Calculated properties

Cl6 Li1 Pa1 Tl1 [P3̄1c, no. 163] | r2SCAN+rVV10 | Tl 6s electron count per atom (filled states): 2.0 | barycentre of the filled part of the Tl 6s band referenced to the valence band edge E_v: -4.85 eV | Tl 6p electron count per atom (filled states): 0.7 | Pa 6d electron count per atom (filled states): 2.1 | Pa 5f electron count per atom (filled states): 1.8 | barycentre of the filled part of the Pa 5f band referenced to the valence band edge E_v: -1.57 eV
Ge4 La2 Pt3 Zn1 [P4̄m2, no. 115] | r²SCAN | Zn 3d electron count per atom (filled states): 9.9 | occupied Zn 3d band center relative to the Fermi level: -7.63 eV | Ge 4s electron count per atom (filled states): 1.4 | occupied Ge 4s band center relative to the Fermi level: -9.02 eV | Ge 4p electron count per atom (filled states): 2.9 | occupied Ge 4p band center relative to the Fermi level: -3.53 eV
Al2 In1 Mg1 [P4mm, no. 99] | r²SCAN | In 5s electron count per atom (filled states): 1.2 | occupied In 5s band center relative to the Fermi level: -5.37 eV | In 5p electron count per atom (filled states): 2.3 | occupied In 5p band center relative to the Fermi level: -3.65 eV | Al 3p electron count per atom (filled states): 2.2 | occupied Al 3p band center relative to the Fermi level: -3.98 eV
Ca1 In1 Pt4 [F4̄3m, no. 216] | r²SCAN | Pt 5d electron count per atom (filled states): 9.0 | occupied Pt 5d band center relative to the Fermi level: -3.21 eV | In 5s electron count per atom (filled states): 1.5 | occupied In 5s band center relative to the Fermi level: -5.01 eV | In 5p electron count per atom (filled states): 1.9 | occupied In 5p band center relative to the Fermi level: -4.01 eV
Ga6 La1 Mg1 [Pmm2, no. 25] | r²SCAN | Ga 4p electron count per atom (filled states): 2.0 | occupied Ga 4p band center relative to the Fermi level: -3.56 eV
C20H39N5O7 [P1] | r2SCAN+rVV10 | N 2p electron count per atom (filled states): 3.3 | barycentre of the filled part of the N 2p band referenced to the valence band edge E_v: -5.17 eV
Al1 La14 Sc1 [P4/mmm, no. 123] | r²SCAN | Al 3p electron count per atom (filled states): 2.0 | occupied Al 3p band center relative to the Fermi level: -1.28 eV
Ag1 In3 Mg2 [Pmm2, no. 25] | r²SCAN | Ag 4d electron count per atom (filled states): 9.8 | occupied Ag 4d band center relative to the Fermi level: -5.30 eV | In 5s electron count per atom (filled states): 1.3 | occupied In 5s band center relative to the Fermi level: -5.39 eV | In 5p electron count per atom (filled states): 2.5 | occupied In 5p band center relative to the Fermi level: -3.04 eV